Calculated properties

Calculations on Sn substituting for Al (Sn_{Al}) in AlInP2 in I-42d, #122 with a hydrogen-like model (on r²SCAN+rVV10's band mass) (remark: a hydrogen-like estimate) yield a Sn's donor level below the conduction-band bottom, by HSE06 of 0.04 eV and a defect's deepest level by HSE06, from the nearer band edge of 0.04 eV.